Cs₂ScCoBr₆(101̄0) surface in P3̄m1, #164, 19.7 Å film / LDA (remark: doubtful: it includes the strain energy of another functional's geometry) / surface energy: 0.2 J/m2
C₁₆H₁₄F₃N₅O in P2₁, #4 / r²SCAN+rVV10 / distance to the next valence band: 0.00 eV
ordered YGe₀.₅Si₀.₅ in Amm2, #38 / r2SCAN / states at the Fermi level per eV per atom of its element (Y 4d): 0.67 / states at the Fermi level per eV per atom of its element (Ge 4s): 0.005 / states at the Fermi level per eV per atom of its element (Ge 4p): 0.16 / states at the Fermi level per eV per atom of its element (Si 3p): 0.17
BaSbO2Cl in Cmcm / r²SCAN with spin–orbit coupling / valence spin splitting: 0.00 meV / valence spin splitting coefficient α: 0.00 eV Å / conduction spin splitting: 0.00 meV / conduction spin splitting coefficient α: 0.00 eV Å
Y₂CuB₄O₁₀ in P2₁/c, #14 / r2SCAN / net magnetic moment: 0.1 μB/atom
Zn₅SSe₂Te₂ in R3m, #160 / PBEsol / hole mass (harmonic mean over directions): 0.201 m_e / shear modulus (Hill average): 27.08 GPa / Young's modulus (Hill average): 70.50 GPa / elastic constant C11: 100.9 GPa / elastic constant C12: 39.77 GPa
K2CuAs in Cmcm / r²SCAN with spin–orbit coupling (remark: The undoped crystal's own electrons and holes change the coefficient by 10 μV/K or more up to 10¹⁸ per cm³ at 900 K, and the second set's often at heavier doping and lower temperature too. Those values hang on the gap, and on giving electrons and holes the same relaxation time. r2SCAN usually makes a gap too narrow. HSE06 gives these bands a gap of 1.87 eV) / undoped carriers of each sign (900 K): 4e+16 per cm³
Ba2Sb2O2Se3 in C2/m / r²SCAN+rVV10 / field gradient Vzz (Ba): 4.32 ×10²¹ V/m² / field gradient's asymmetry (Ba): 0.21 / quadrupole coupling size (Ba): 24.6 MHz / highest NQR line (Ba): 12.4 MHz / field gradient Vzz (Sb): -23.8 ×10²¹ V/m² / field gradient's asymmetry (Sb): 0.02
rutile tin dioxide, diffusion of the Ge_{Sn}-V_{Sn} complex, q=-4 / HSE06 (remark: r2SCAN's barrier changed by -0.31 eV from the smaller supercell to the larger, so it may not be converged in the cell's size) / migration barrier (in all three dimensions): 2.46 eV / top of the highest hop in which the guest moves: 2.46 eV
Pt₂Bi₂Te in P2₁/m, #11 / HSE06 / calculated band gap with spin-orbit coupling: 0.00 eV
Zr₂RuPdSb₂ in I4̄2d, #122 / r2SCAN / rms displacement along one axis at 298 K (Zr): 0.065 Å / rms displacement along one axis at 298 K (Ru): 0.063 Å / rms displacement along one axis at 298 K (Pd): 0.069 Å / rms displacement along one axis at 298 K (Sb): 0.066 Å
PrScPt₂Zn in F222, #22 / PBEsol / volume: 20 Å³/atom